Simulation summary

With PET-OMat-S (machine-learned potential), we obtain for BeGeAs2 (Cm) a unit cell volume (8 atoms) of 163.2 Å³ and a volume per atom of 20.39 Å³. With r2SCAN, we obtain for Ni14IrGa (Amm2) a unit cell volume of 352.3 Å³, a number of atoms in the cell of 32 and a volume per atom of 11.01 Å³. With r2SCAN+rVV10, we obtain for aluminum bromide (P21/c) a unit cell volume of 512.5 Å³ and a number of formula units Z of 4. With PBE, we obtain for Zr2HfO6 (P-3m1) a unit cell volume (Z = 1) of 99.66 Å³. With r2SCAN+rVV10, we obtain for Mg2CdBi2 (P-3m1) a unit cell volume (5 atoms) of 141.8 Å³. Calculations on GeSi3 (C2/m) with PBE yield a unit cell volume of 340.3 Å³ and a number of formula units Z of 4. With HSE06+D3(BJ), we obtain for Sn2S3Se (P-1) a unit cell volume of 273.9 Å³ and a number of formula units Z of 2. With r2SCAN, we obtain for Ti4CdSb (P-6m2) a unit cell volume of 107.9 Å³ and a number of atoms in the cell of 6. With r2SCAN+rVV10, we obtain for Rb2PbCd2Te4 (C2/m) a unit cell volume of 653.7 Å³, a number of atoms in the cell of 18 and a volume per atom of 36.31 Å³. Calculations on BaV2O5(SeO3) (Pnma) with LDA yield a unit cell volume (Z = 4) of 628.3 Å³. With r2SCAN+D4+SOC, we obtain for Ag2ZnSiTe4 (I-42m) a unit cell volume (Z = 2) of 473.1 Å³. Calculations on InGa2 (I4/mmm) with HSEsol yield a unit cell volume (6 atoms) of 122.3 Å³.